First-principles data

Pr2Zr2O5S2 (space group I4/mmm, #139) by HSE12 -> magnetic moment 0.36 μB per atom